Formula & Symmetry & Case & Functional & Remark & Result \\
\hline
PtNi3 & R-3m & +1.5% shear strain between [1-100] and [0001] & DFT-PBEsol & - & lowest optical phonon at the zone centre (negative if imaginary) 74.54 cm⁻¹ \\
monoclinic Cd3Hg2Se2Te3 & Cm & under biaxial strain of +1.6% in the (001) plane & DFT (r2SCAN) & - & lattice constant a 7.977 Å; lattice constant b 4.605 Å; lattice constant c 18.40 Å; density 6.350 g/cm³; mean distance to the nearest neighbour 2.756 Å; shortest distance from Cd to its first shell of neighbours 2.659 Å \\
tetragonal CaTe2 & I4/mcm & - & r2SCAN+SOC & The undoped crystal's own electrons and holes change the coefficient by 10 μV/K or more up to 10¹⁸ per cm³ at 300 K, up to 10¹⁹ at 600 K and up to 10²⁰ at 900 K, and the second set's often at heavier doping and lower temperature too. Those values, of which some even have their sign reversed, hang on the gap, and on giving electrons and holes the same relaxation time. r2SCAN usually makes a gap too narrow. HSE06 gives these bands a gap of 0.58 eV & undoped Seebeck coefficient (300 K) -18 μV/K; undoped Seebeck coefficient (600 K) -56 μV/K; undoped Seebeck coefficient (900 K) -58 μV/K \\
tetragonal Be2Mg2OTe3 & P-4m2 & - & DFT-PBEsol & - & lowest optical phonon at the zone centre (negative if imaginary) -496.8 cm⁻¹ \\